- LaRuSn₂ (Cmcm, #63): DFT-r2SCAN incompressibility 92 GPa